LaFeCoP2 (I-4m2); MACE-MPA-0 (machine-learned potential); unit cell volume (10 atoms) 157.3 Å³; volume per atom 15.73 Å³
MoTa2SnSe8 (P2/m); r2SCAN+rVV10; unit cell volume (12 atoms) 276.7 Å³; volume per atom 23.06 Å³
zinc blende CdSe; bond-order (force field); unit cell volume 220.8 Å³; number of atoms in the cell 8
AlGaZnSiN4 (I-4, #82); HSE06 hybrid DFT; unit cell volume (Z = 2) 168.5 Å³
Co2Ru (I4/mcm, #140); DFT (PBEsol); unit cell volume 149.9 Å³; number of atoms in the cell 12; volume per atom 12.49 Å³
Au3Zr3Mg2 (P63/mcm, #193); r2SCAN meta-GGA; unit cell volume 316.5 Å³; number of atoms in the cell 16
Au6NiCs4Ge2 (R-3m, #166); DFT (PBE); unit cell volume (hexagonal axes) 1126 Å³; number of formula units Z 3
cubic perovskite PbSnO3 (Pm-3m); optB88-vdW; unit cell volume (5 atoms) 71.25 Å³
ZnRbSb (P63/mmc, #194); DFT (PBEsol); unit cell volume 194.7 Å³; number of atoms in the cell 6
GeGaSbSe (P3m1); r2SCAN+D3(BJ); unit cell volume 109.0 Å³; number of formula units Z 1; volume per atom 27.26 Å³
PbCdCu2STe3 (Cm, #8); SevenNet-0 (machine-learned potential); unit cell volume (16 atoms) 482.3 Å³
LaCeH4 (P4/mmm); r2SCAN meta-GGA; unit cell volume 88.08 Å³; number of atoms in the cell 6
Cu2CaSr3 (P4/mmm, #123); SevenNet-0 (machine-learned potential); unit cell volume 200.1 Å³; number of formula units Z 1
EuCe2BaO6 (Pmc21, #26); HSE06 hybrid DFT; unit cell volume (20 atoms) 325.8 Å³
KCsH2S2 (Pm, #6); optB88-vdW; unit cell volume 161.1 Å³; number of formula units Z 1
Sn5Ge3Si2 (Imm2, #44); DFT (PBEsol); unit cell volume (20 atoms) 557.5 Å³